{"formula": "triclinic C17H12ClN3O5", "sg": "P-1", "xc": "r²SCAN+rVV10", "n(C 2p) per atom summed over filled states": 2.6, "carbon 2p band centre (filled states only, valence band top at zero) [eV]": -5.11, "n(H 1s) per atom summed over filled states": 0.6, "hydrogen 1s band centre (filled states only, valence band top at zero) [eV]": -5.86, "n(O 2p) per atom summed over filled states": 4.4, "oxygen 2p band centre (filled states only, valence band top at zero) [eV]": -4.16}
{"formula": "cubic TiNiRhSn", "sg": "F-43m", "xc": "r2SCAN", "n(Sn 5s) per atom summed over filled states": 1.3, "barycentre of the filled part of the Sn 5s band referenced to the Fermi energy [eV]": -9.00, "n(Sn 5p) per atom summed over filled states": 3.1, "barycentre of the filled part of the Sn 5p band referenced to the Fermi energy [eV]": -4.22}
{"formula": "hexagonal Y5MgAl3", "sg": "P63/mcm", "xc": "r2SCAN", "n(Y 4d) per atom summed over filled states": 2.1, "barycentre of the filled part of the Y 4d band referenced to the Fermi energy [eV]": -1.48, "n(Al 3p) per atom summed over filled states": 2.5, "barycentre of the filled part of the Al 3p band referenced to the Fermi energy [eV]": -1.57}
{"formula": "FeScIn2O6", "sg": "R3", "xc": "r²SCAN+U", "n(In 5p) per atom summed over filled states": 0.7, "indium 5p band centre (filled states only, valence band top at zero) [eV]": -3.11, "n(O 2p) per atom summed over filled states": 5.0, "oxygen 2p band centre (filled states only, valence band top at zero) [eV]": -2.14}
{"formula": "CaIrPtGe2", "sg": "P4/nmm", "xc": "r2SCAN", "n(Ge 4p) per atom summed over filled states": 3.0, "barycentre of the filled part of the Ge 4p band referenced to the Fermi energy [eV]": -4.06}
{"formula": "hexagonal Ni3RuIr3", "sg": "P63/m", "xc": "r2SCAN", "n(Ni 3d) per atom summed over filled states": 8.8, "barycentre of the filled part of the Ni 3d band referenced to the Fermi energy [eV]": -2.12, "n(Ru 4d) per atom summed over filled states": 7.2, "barycentre of the filled part of the Ru 4d band referenced to the Fermi energy [eV]": -3.77, "n(Ir 5d) per atom summed over filled states": 7.9, "barycentre of the filled part of the Ir 5d band referenced to the Fermi energy [eV]": -3.93}
{"formula": "Ba3Zn3In2", "sg": "Cmcm", "xc": "r2SCAN", "n(In 5p) per atom summed over filled states": 3.4, "barycentre of the filled part of the In 5p band referenced to the Fermi energy [eV]": -1.54}
{"formula": "tetragonal Ba2NiCuN", "sg": "P4/mmm", "xc": "r2SCAN", "n(Ba 5p) per atom summed over filled states": 6.0, "barycentre of the filled part of the Ba 5p band referenced to the Fermi energy [eV]": -13.92, "n(Ni 3d) per atom summed over filled states": 8.6, "barycentre of the filled part of the Ni 3d band referenced to the Fermi energy [eV]": -2.33, "n(Cu 3d) per atom summed over filled states": 9.9, "barycentre of the filled part of the Cu 3d band referenced to the Fermi energy [eV]": -2.91}
{"formula": "Y2HfAlN", "sg": "P4/mmm", "xc": "r2SCAN", "n(N 2p) per atom summed over filled states": 4.1, "barycentre of the filled part of the N 2p band referenced to the Fermi energy [eV]": -4.47}
{"formula": "triclinic Fr2Pu3O8(TeO3)2", "sg": "P-1", "xc": "r²SCAN+U", "n(Te 5p) per atom summed over filled states": 1.9, "tellurium 5p band centre (filled states only, valence band top at zero) [eV]": -4.10, "n(O 2p) per atom summed over filled states": 4.6, "oxygen 2p band centre (filled states only, valence band top at zero) [eV]": -2.65}
{"formula": "monoclinic Sr4CeHfO8", "sg": "P2/m", "xc": "r2SCAN", "n(O 2p) per atom summed over filled states": 5.1, "oxygen 2p band centre (filled states only, valence band top at zero) [eV]": -1.36}
{"formula": "Fe4CoGa", "sg": "P4/mmm", "xc": "r2SCAN", "n(Fe 3d) per atom summed over filled states": 6.8, "barycentre of the filled part of the Fe 3d band referenced to the Fermi energy [eV]": -2.76, "n(Co 3d) per atom summed over filled states": 7.7, "barycentre of the filled part of the Co 3d band referenced to the Fermi energy [eV]": -2.76, "n(Ga 4s) per atom summed over filled states": 1.2, "barycentre of the filled part of the Ga 4s band referenced to the Fermi energy [eV]": -7.73}
{"formula": "cubic RbLi3Cd4F12", "sg": "Im-3", "xc": "r2SCAN", "n(Rb 4p) per atom summed over filled states": 6.0, "rubidium 4p band centre (filled states only, valence band top at zero) [eV]": -7.72, "n(Cd 4d) per atom summed over filled states": 9.9, "cadmium 4d band centre (filled states only, valence band top at zero) [eV]": -4.97, "n(F 2p) per atom summed over filled states": 5.8, "fluorine 2p band centre (filled states only, valence band top at zero) [eV]": -1.83}
{"formula": "Ba6Rh2Ag", "sg": "P-31m", "xc": "r2SCAN", "n(Ba 5p) per atom summed over filled states": 6.0, "barycentre of the filled part of the Ba 5p band referenced to the Fermi energy [eV]": -14.06, "n(Rh 4d) per atom summed over filled states": 9.1, "barycentre of the filled part of the Rh 4d band referenced to the Fermi energy [eV]": -1.69, "n(Ag 4d) per atom summed over filled states": 9.9, "barycentre of the filled part of the Ag 4d band referenced to the Fermi energy [eV]": -4.88}
{"formula": "tetragonal SrPd2AuGe", "sg": "P4/nmm", "xc": "r2SCAN", "n(Ge 4p) per atom summed over filled states": 3.2, "barycentre of the filled part of the Ge 4p band referenced to the Fermi energy [eV]": -3.21}
{"formula": "orthorhombic GdNpPO", "sg": "Pmc21", "xc": "r2SCAN", "n(Gd 5d) per atom summed over filled states": 1.8, "gadolinium 5d band centre (filled states only, valence band top at zero) [eV]": -3.10, "n(Gd 4f) per atom summed over filled states": 7.1, "gadolinium 4f band centre (filled states only, valence band top at zero) [eV]": -5.52, "n(Np 6d) per atom summed over filled states": 1.9, "neptunium 6d band centre (filled states only, valence band top at zero) [eV]": -3.51}
{"formula": "monoclinic Tl2Pu2HfSe6", "sg": "C2/m", "xc": "r²SCAN+rVV10", "n(Tl 6s) per atom summed over filled states": 1.9, "thallium 6s band centre (filled states only, valence band top at zero) [eV]": -5.00, "n(Tl 6p) per atom summed over filled states": 0.9, "n(Pu 6d) per atom summed over filled states": 2.0, "n(Pu 5f) per atom summed over filled states": 5.3, "plutonium 5f band centre (filled states only, valence band top at zero) [eV]": -0.87}
{"formula": "trigonal Ba3CaTc2O9", "sg": "P-3m1", "xc": "r2SCAN", "n(Ba 5p) per atom summed over filled states": 5.9, "barium 5p band centre (filled states only, valence band top at zero) [eV]": -12.15, "n(Tc 4d) per atom summed over filled states": 4.6, "technetium 4d band centre (filled states only, valence band top at zero) [eV]": -4.47, "n(O 2p) per atom summed over filled states": 5.0, "oxygen 2p band centre (filled states only, valence band top at zero) [eV]": -3.59}
{"formula": "cubic Fr2TlInCl6", "sg": "Fm-3m", "xc": "r²SCAN+rVV10", "n(Tl 6s) per atom summed over filled states": 1.9, "thallium 6s band centre (filled states only, valence band top at zero) [eV]": -3.07, "n(Tl 6p) per atom summed over filled states": 0.9, "n(In 5s) per atom summed over filled states": 0.8, "indium 5s band centre (filled states only, valence band top at zero) [eV]": -7.03, "n(In 5p) per atom summed over filled states": 1.5}
{"formula": "Hf3ZrRu2", "sg": "P4/mmm", "xc": "r2SCAN", "n(Hf 5d) per atom summed over filled states": 2.9, "barycentre of the filled part of the Hf 5d band referenced to the Fermi energy [eV]": -2.38, "n(Zr 4d) per atom summed over filled states": 3.2, "barycentre of the filled part of the Zr 4d band referenced to the Fermi energy [eV]": -1.21, "n(Ru 4d) per atom summed over filled states": 7.4, "barycentre of the filled part of the Ru 4d band referenced to the Fermi energy [eV]": -2.76}
{"formula": "orthorhombic Y2Zn2Si3", "sg": "Cmcm", "xc": "r2SCAN", "n(Y 4d) per atom summed over filled states": 2.5, "barycentre of the filled part of the Y 4d band referenced to the Fermi energy [eV]": -2.94, "n(Zn 3d) per atom summed over filled states": 9.9, "barycentre of the filled part of the Zn 3d band referenced to the Fermi energy [eV]": -8.37, "n(Si 3p) per atom summed over filled states": 3.3, "barycentre of the filled part of the Si 3p band referenced to the Fermi energy [eV]": -3.91}
{"formula": "triclinic C9H22ClNO6", "sg": "P-1", "xc": "r²SCAN+rVV10", "n(C 2p) per atom summed over filled states": 2.8, "carbon 2p band centre (filled states only, valence band top at zero) [eV]": -4.91, "n(H 1s) per atom summed over filled states": 0.6, "hydrogen 1s band centre (filled states only, valence band top at zero) [eV]": -5.24, "n(O 2p) per atom summed over filled states": 4.8, "oxygen 2p band centre (filled states only, valence band top at zero) [eV]": -3.31}
{"formula": "tetragonal NiPt9In2", "sg": "P4/mmm", "xc": "r2SCAN", "n(In 5p) per atom summed over filled states": 2.1, "barycentre of the filled part of the In 5p band referenced to the Fermi energy [eV]": -4.80}
{"formula": "Cr3O5", "sg": "C2/c", "xc": "r²SCAN+U", "n(Cr 3d) per atom summed over filled states": 4.0, "barycentre of the filled part of the Cr 3d band referenced to the Fermi energy [eV]": -3.19, "n(O 2p) per atom summed over filled states": 4.9, "barycentre of the filled part of the O 2p band referenced to the Fermi energy [eV]": -4.32}
{"formula": "trigonal In2SeS", "sg": "P3m1", "xc": "r²SCAN+rVV10", "n(In 5s) per atom summed over filled states": 1.3, "indium 5s band centre (filled states only, valence band top at zero) [eV]": -4.29, "n(In 5p) per atom summed over filled states": 1.4, "n(Se 4p) per atom summed over filled states": 4.5, "selenium 4p band centre (filled states only, valence band top at zero) [eV]": -3.43, "n(S 3p) per atom summed over filled states": 4.6}
{"formula": "monoclinic BaLaMnSnO6", "sg": "Cm", "xc": "r²SCAN+U", "n(O 2p) per atom summed over filled states": 5.1, "oxygen 2p band centre (filled states only, valence band top at zero) [eV]": -3.01}
{"formula": "orthorhombic FeNi5Al6", "sg": "Cmmm", "xc": "r2SCAN", "n(Fe 3d) per atom summed over filled states": 7.1, "barycentre of the filled part of the Fe 3d band referenced to the Fermi energy [eV]": -1.75, "n(Ni 3d) per atom summed over filled states": 9.0, "barycentre of the filled part of the Ni 3d band referenced to the Fermi energy [eV]": -2.44, "n(Al 3p) per atom summed over filled states": 2.4, "barycentre of the filled part of the Al 3p band referenced to the Fermi energy [eV]": -4.49}
{"formula": "Hf5Co4Pd", "sg": "P4/mmm", "xc": "r2SCAN", "n(Hf 5d) per atom summed over filled states": 3.1, "barycentre of the filled part of the Hf 5d band referenced to the Fermi energy [eV]": -2.66, "n(Co 3d) per atom summed over filled states": 7.7, "barycentre of the filled part of the Co 3d band referenced to the Fermi energy [eV]": -2.58, "n(Pd 4d) per atom summed over filled states": 9.2, "barycentre of the filled part of the Pd 4d band referenced to the Fermi energy [eV]": -4.03}
{"formula": "monoclinic Mn(NH2SO3)2·4H2O", "sg": "P21/c", "xc": "r²SCAN+U+rVV10", "n(S 3p) per atom summed over filled states": 1.3, "sulfur 3p band centre (filled states only, valence band top at zero) [eV]": -7.57, "n(O 2p) per atom summed over filled states": 5.0, "oxygen 2p band centre (filled states only, valence band top at zero) [eV]": -4.51}
{"formula": "tetragonal NbPd6Te", "sg": "P4/mmm", "xc": "r2SCAN", "n(Nb 4d) per atom summed over filled states": 3.9, "barycentre of the filled part of the Nb 4d band referenced to the Fermi energy [eV]": -3.42, "n(Pd 4d) per atom summed over filled states": 9.3, "barycentre of the filled part of the Pd 4d band referenced to the Fermi energy [eV]": -3.10, "n(Te 5s) per atom summed over filled states": 1.8, "barycentre of the filled part of the Te 5s band referenced to the Fermi energy [eV]": -12.19}
{"formula": "C14H12Cl6Si2", "sg": "P-1", "xc": "r²SCAN+rVV10", "n(Si 3p) per atom summed over filled states": 1.9, "n(C 2p) per atom summed over filled states": 3.2, "n(H 1s) per atom summed over filled states": 0.7, "hydrogen 1s band centre (filled states only, valence band top at zero) [eV]": -5.17, "n(Cl 3p) per atom summed over filled states": 5.4, "chlorine 3p band centre (filled states only, valence band top at zero) [eV]": -3.14}
{"formula": "monoclinic ZrTaC", "sg": "C2/m", "xc": "r2SCAN", "n(Zr 4d) per atom summed over filled states": 3.0, "barycentre of the filled part of the Zr 4d band referenced to the Fermi energy [eV]": -2.10, "n(Ta 5d) per atom summed over filled states": 3.8, "barycentre of the filled part of the Ta 5d band referenced to the Fermi energy [eV]": -2.50, "n(C 2p) per atom summed over filled states": 3.3, "barycentre of the filled part of the C 2p band referenced to the Fermi energy [eV]": -3.86}